Calculated properties

We ran r2SCAN+U on orthorhombic GaCu₂ErSr₂O₇ in Ima2 and found that its net moment without 4f moments is 0.00 μB per formula unit.
We ran r2SCAN+U on orthorhombic NiHo₂BaO₅ in Immm and found that its net moment without 4f moments is 0.00 μB per formula unit.